Calculated properties

formula  symmetry  system  method  result
(001) Hf₂Pd₂InSb surface  No. 122  top layer half a plane of Pd, then Hf₂InSb, from the bulk band edges  r2SCAN meta-GGA  surface ionisation energy 4.29 eV
Sc₂MnFe₃  No. 194  -  r2SCAN meta-GGA  energy width ΔE of the hyperbolic window 0.00 eV; ⟨ε2^inter⟩ (800–2500 nm) 46